Computed values

RbAgUSe3 (space group Cmcm) | r²SCAN+rVV10 | energy above hull (E_hull) 0.0 meV atom⁻¹ | cohesive energy of the solid 4.30 eV atom⁻¹ | ρ 6.51 g/cm3 | formation enthalpy with spin-orbit coupling -1.284 eV atom⁻¹
CsPmCdTe3 (space group Cmcm) | r²SCAN+rVV10 (remark: 4f levels left out) | energy above hull (E_hull) 0.0 meV atom⁻¹ | ρ 5.63 g/cm3 | formation enthalpy with spin-orbit coupling -1.307 eV atom⁻¹
TlRhCl6 (space group C2) | r²SCAN+rVV10 | energy above hull (E_hull) 0.0 meV atom⁻¹ | cohesive energy of the solid 2.96 eV atom⁻¹ | ρ 4.32 g/cm3 | formation enthalpy with spin-orbit coupling -0.948 eV atom⁻¹
K2Mg3GeAs4 (space group C222) | r²SCAN+rVV10 | energy above hull (E_hull) 37 meV atom⁻¹ | cohesive energy of the solid 3.00 eV atom⁻¹ | ρ 3.36 g/cm3
Li2TlAsS4 (space group I-42m) | r2SCAN | energy above hull (E_hull) 5 meV atom⁻¹ | cohesive energy of the solid 3.25 eV atom⁻¹ | ρ 3.86 g/cm3 | formation enthalpy with spin-orbit coupling -0.741 eV atom⁻¹
Ba4NpS6 (space group R-3c) | r²SCAN+rVV10 | energy above hull (E_hull) 0.0 meV atom⁻¹ | cohesive energy of the solid 5.26 eV atom⁻¹ | ρ 5.00 g/cm3 | formation enthalpy with spin-orbit coupling -2.325 eV atom⁻¹
C26H20Mn2N4O12P2 (space group P-1) | r²SCAN+rVV10 | energy above hull (E_hull) 177 meV atom⁻¹ | cohesive energy of the solid 5.33 eV atom⁻¹ | ρ 1.86 g/cm3
Ba3CdU2S9 (space group P-3m1) | r²SCAN+rVV10 | energy above hull (E_hull) 29 meV atom⁻¹ | cohesive energy of the solid 5.02 eV atom⁻¹ | ρ 5.26 g/cm3 | formation enthalpy with spin-orbit coupling -1.855 eV atom⁻¹